Simulation summary

PBEsol+DMFT run on RhCoCr6 in P-4m2, tetragonal, superlattice with 2/2 periodicity finished: Sommerfeld coefficient γ = 51.272 mJ/(mol K²)
PBEsol+DMFT run on Co2Al5 in C2/m finished: Sommerfeld coefficient γ = 7.175 mJ/(mol K²)
PBEsol+DMFT run on Nb2AlC MAX phase in P63/mmc finished: Sommerfeld coefficient γ = 4.412 mJ/(mol K²); vs measured: Sommerfeld coefficient = 6 mJ/(mol K²) (MAX phase, low-temperature heat capacity)
PBEsol+DMFT run on Mn2S3 in R-3c, rhombohedral, pressurized to 3 GPa finished: Sommerfeld coefficient γ = 64.70 mJ/(mol K²)
PBEsol+DMFT run on Ir3FeRu(001) surface in C2/m, monoclinic, 10.2 Å thick layer finished: Sommerfeld coefficient γ = 22.075 mJ/(mol K²)
PBEsol+DMFT run on Ru2W3CN4 in P3m1 finished: Sommerfeld coefficient γ = 24.79 mJ/(mol K²)
PBEsol+DMFT run on MnLaNP in P4/nmm, tetragonal, +3% (001) biaxial strain finished: Sommerfeld coefficient γ = 9.836 mJ/(mol K²)
PBEsol+DMFT run on B2 AlNi finished: Sommerfeld coefficient γ = 1.990 mJ/(mol K²)
PBEsol+DMFT run on δ1-MoN finished: Sommerfeld coefficient γ = 3.008 mJ/(mol K²)
PBEsol+DMFT run on ScRh3 in Pm-3m, (111) surface, 4.5 Å film finished: Sommerfeld coefficient γ = 17.032 mJ/(mol K²)
PBEsol+DMFT run on ordered Hf0.5Ti0.5ZrO in Cm, monoclinic finished: Sommerfeld coefficient γ = 2.478 mJ/(mol K²)
PBEsol+DMFT run on AuAgV4S8 in Cm, monoclinic, pressurized to 3 GPa finished: Sommerfeld coefficient γ = 31.70 mJ/(mol K²)
PBEsol+DMFT run on Ta2WNbSi4 in Pmm2, orthorhombic finished: Sommerfeld coefficient γ = 8.576 mJ/(mol K²)
PBEsol+DMFT run on W3VCN3 in P3m1, trigonal finished: Sommerfeld coefficient γ = 8.528 mJ/(mol K²)
PBEsol+DMFT run on MoTa3(001) surface in P4/nmm, tetragonal, 13.0 Å thick layer finished: Sommerfeld coefficient γ = 6.592 mJ/(mol K²)
PBEsol+DMFT run on VNiO4 in P2/c, monoclinic, uniaxial strain ε = -2.25% along [010] finished: Sommerfeld coefficient γ = 30.702 mJ/(mol K²)